Computed values

Q: What does HSE06 hybrid DFT give for C replacing O (CO) in melt-quenched amorphous ZnSnO₃ (site average) (remark: this method failed its lab check; a learned potential made the glass; only 1 of 6 sites gave a value)?
A: The effective correlation energy U_eff at q = 0 is 0.45 eV.

Q: What does HSE06 hybrid DFT give for a Ti interstitial (Tiᵢ) in melt-quenched amorphous ZrO₂ (site average) (remark: this method failed its lab check; a learned potential made the glass)?
A: The effective correlation energy U_eff at q = +3 is 1.05 eV and the effective correlation energy U_eff at q = +2 is 0.58 eV.

Q: What does HSE06 hybrid DFT give for Mo on Hf's site in amorphous HfSiO4 (mean over sites) (remark: this method failed its lab check; a learned potential made the glass)?
A: The effective correlation energy U_eff at q = +1 is 0.89 eV and the effective correlation energy U_eff at q = 0 is 0.91 eV.

Q: What does HSE06 hybrid DFT give for a Pt interstitial (Ptᵢ) in melt-quenched amorphous Al₂O₃ (site average) (remark: this method failed its lab check; a learned potential made the glass)?
A: The effective correlation energy U_eff at q = +2 is 2.04 eV, the effective correlation energy U_eff at q = +1 is -0.06 eV and the effective correlation energy U_eff at q = 0 is 2.59 eV.

Task: estimate the HSE06 hybrid DFT result for Mn replacing Si (MnSi) in melt-quenched amorphous SiN₁.₃₃₃ (site average) (remark: this method failed its lab check in oxides; a learned potential made the glass).
Answer: effective correlation energy U_eff at q = 0 1.02 eV and effective correlation energy U_eff at q = -1 1.22 eV

Q: What does HSE06 hybrid DFT give for Re replacing Ti (ReTi) in melt-quenched amorphous TiO₂ (site average) (remark: this method failed its lab check; a learned potential made the glass; only 2 of 6 sites gave a value)?
A: The effective correlation energy U_eff at q = 0 is 0.55 eV.

Q: What does HSE06 hybrid DFT give for a Mg interstitial (Mgᵢ) in melt-quenched amorphous HfO₂ (site average) (remark: this method failed its lab check; a learned potential made the glass; only 2 of 6 sites gave a value)?
A: The effective correlation energy U_eff at q = +1 is -0.11 eV.

Task: estimate the HSE06 hybrid DFT result for H replacing O (HO) in melt-quenched amorphous LaAlO₃ (site average) (remark: this method failed its lab check; a learned potential made the glass; only 3 of 6 sites gave a value).
Answer: effective correlation energy U_eff at q = 0 -0.52 eV